Au3Eu7 (P63mc, No. 186); r²SCAN; mean Bader basin volume (Eu) 29.5 Å³; mean Bader basin volume (Au) 41.0 Å³
GeO5ScY (C2/c, No. 15); r²SCAN; mean Bader basin volume (Y) 13.3 Å³; mean Bader basin volume (Sc) 8.2 Å³; mean Bader basin volume (Ge) 7.8 Å³; mean Bader basin volume (O) 14.4 Å³
Cl6CuHK2 (P21/c, No. 14); r²SCAN+rVV10; mean Bader basin volume (K) 21.6 Å³; mean Bader basin volume (Cu) 12.0 Å³; mean Bader basin volume (H) 2.6 Å³; mean Bader basin volume (Cl) 30.3 Å³
CaInLa2N (P4/mmm, No. 123); r²SCAN+rVV10; mean Bader basin volume (Ca) 15.0 Å³; mean Bader basin volume (La) 24.9 Å³; mean Bader basin volume (In) 47.4 Å³; mean Bader basin volume (N) 16.8 Å³
La2Ni2GeSi (P4mm); r²SCAN; mean Bader basin volume (La) 25.0 Å³; mean Bader basin volume (Ni) 13.9 Å³; mean Bader basin volume (Ge) 23.5 Å³; mean Bader basin volume (Si) 22.1 Å³
C4H12Cl2FeO4 (P21/c, No. 14); r²SCAN+rVV10; mean Bader basin volume (Fe) 9.9 Å³; mean Bader basin volume (H) 4.6 Å³; mean Bader basin volume (C) 7.6 Å³; mean Bader basin volume (O) 14.7 Å³; mean Bader basin volume (Cl) 29.5 Å³
GeSi2Y2 (Immm, No. 71); r²SCAN; mean Bader basin volume (Y) 15.9 Å³; mean Bader basin volume (Ge) 23.6 Å³; mean Bader basin volume (Si) 24.1 Å³
Fe2VS4 (P-1); r²SCAN; mean Bader basin volume (Fe) 10.0 Å³; mean Bader basin volume (V) 9.7 Å³; mean Bader basin volume (S) 21.6 Å³
Sr3Pd4In4 (I-43m); r²SCAN; mean Bader basin volume (Sr) 21.7 Å³; mean Bader basin volume (Pd) 24.6 Å³; mean Bader basin volume (In) 29.2 Å³
As2CuZr (P4/nmm, No. 129); r²SCAN; mean Bader basin volume (Zr) 14.1 Å³; mean Bader basin volume (Cu) 12.6 Å³; mean Bader basin volume (As) 20.6 Å³
Al3Co2 (I4/mmm, No. 139); r²SCAN; mean Bader basin volume (Co) 20.1 Å³; mean Bader basin volume (Al) 6.9 Å³
C20H34N2NiO4P2S4 (P-1); r²SCAN+rVV10; mean Bader basin volume (N) 11.5 Å³; mean Bader basin volume (H) 6.6 Å³; mean Bader basin volume (Ni) 10.1 Å³; mean Bader basin volume (C) 10.0 Å³; mean Bader basin volume (P) 5.9 Å³; mean Bader basin volume (O) 14.8 Å³
Mn12P5 (I4/m, No. 87); r²SCAN; mean Bader basin volume (Mn) 10.8 Å³; mean Bader basin volume (P) 16.0 Å³
Ag2GaSnSr (Imm2, No. 44); r²SCAN; mean Bader basin volume (Sr) 20.2 Å³; mean Bader basin volume (Ag) 24.4 Å³; mean Bader basin volume (Ga) 21.6 Å³; mean Bader basin volume (Sn) 27.2 Å³
CsS4TlW (P21/m, No. 11); r²SCAN+rVV10; mean Bader basin volume (Cs) 36.3 Å³; mean Bader basin volume (Tl) 30.6 Å³; mean Bader basin volume (W) 15.0 Å³; mean Bader basin volume (S) 32.4 Å³
C6H24F2N12O10P2 (P1, No. 1); r²SCAN+rVV10; mean Bader basin volume (C) 4.0 Å³; mean Bader basin volume (H) 2.5 Å³; mean Bader basin volume (P) 3.0 Å³; mean Bader basin volume (O) 17.4 Å³; mean Bader basin volume (N) 15.4 Å³; mean Bader basin volume (F) 16.8 Å³
ScZr2NiAg2Al3 (Amm2); r²SCAN; mean Bader basin volume (Sc) 11.5 Å³; mean Bader basin volume (Zr) 15.7 Å³; mean Bader basin volume (Ni) 25.0 Å³; mean Bader basin volume (Ag) 27.4 Å³; mean Bader basin volume (Al) 12.4 Å³
Cu5MgPd6 (Cmmm, No. 65); r²SCAN; mean Bader basin volume (Mg) 5.1 Å³; mean Bader basin volume (Pd) 16.8 Å³; mean Bader basin volume (Cu) 11.2 Å³
GaPtSi (P4/nmm, No. 129); r²SCAN; mean Bader basin volume (Pt) 24.1 Å³; mean Bader basin volume (Ga) 14.5 Å³; mean Bader basin volume (Si) 11.3 Å³
BiGaNi5 (P4/mmm, No. 123); r²SCAN; mean Bader basin volume (Ni) 12.1 Å³; mean Bader basin volume (Ga) 10.9 Å³; mean Bader basin volume (Bi) 22.8 Å³
Cu6TiZn5 (Cmmm, No. 65); r²SCAN; mean Bader basin volume (Ti) 10.1 Å³; mean Bader basin volume (Cu) 13.3 Å³; mean Bader basin volume (Zn) 12.5 Å³
Cl6KPb2 (P42/mnm, No. 136); r²SCAN+rVV10; mean Bader basin volume (K) 21.1 Å³; mean Bader basin volume (Pb) 22.1 Å³; mean Bader basin volume (Cl) 35.7 Å³
AgNTi3 (Pm-3m, No. 221); r²SCAN; mean Bader basin volume (Ti) 10.9 Å³; mean Bader basin volume (Ag) 26.2 Å³; mean Bader basin volume (N) 11.8 Å³
IrO4Rb4 (I4/m, No. 87); r²SCAN; mean Bader basin volume (Rb) 25.5 Å³; mean Bader basin volume (Ir) 21.9 Å³; mean Bader basin volume (O) 16.1 Å³
η-carbide CCo2Mo4; r²SCAN; mean Bader basin volume (Mo) 13.9 Å³; mean Bader basin volume (Co) 11.8 Å³; mean Bader basin volume (C) 9.5 Å³
CNa2O7SiSn (P21/m, No. 11); r²SCAN; mean Bader basin volume (Na) 8.8 Å³; mean Bader basin volume (Sn) 10.2 Å³; mean Bader basin volume (Si) 2.8 Å³; mean Bader basin volume (C) 3.5 Å³; mean Bader basin volume (O) 16.9 Å³
VRh2Cu (P4/mmm); r²SCAN; mean Bader basin volume (V) 9.3 Å³; mean Bader basin volume (Rh) 15.8 Å³; mean Bader basin volume (Cu) 10.9 Å³
SrZnV(PO4)2 (P-1); r²SCAN+U; mean Bader basin volume (Sr) 17.2 Å³; mean Bader basin volume (Zn) 9.9 Å³; mean Bader basin volume (V) 10.1 Å³; mean Bader basin volume (P) 2.8 Å³; mean Bader basin volume (O) 14.3 Å³
Ni12P7Yb2 (P-6, No. 174); r²SCAN; mean Bader basin volume (Yb) 13.5 Å³; mean Bader basin volume (Ni) 10.5 Å³; mean Bader basin volume (P) 14.4 Å³
monopotassium cyanamide (CHKN2) (P212121, No. 19); r²SCAN+rVV10; mean Bader basin volume (K) 19.7 Å³; mean Bader basin volume (C) 7.4 Å³; mean Bader basin volume (N) 19.7 Å³; mean Bader basin volume (H) 3.0 Å³
C4H7AgN2O3 (C2221, No. 20); r²SCAN+rVV10; mean Bader basin volume (Ag) 22.9 Å³; mean Bader basin volume (C) 6.0 Å³; mean Bader basin volume (O) 15.1 Å³; mean Bader basin volume (N) 14.4 Å³; mean Bader basin volume (H) 4.0 Å³
Ir2PtSc4Zn (R-3m, No. 166); r²SCAN; mean Bader basin volume (Sc) 10.1 Å³; mean Bader basin volume (Ir) 27.3 Å³; mean Bader basin volume (Pt) 24.7 Å³; mean Bader basin volume (Zn) 17.9 Å³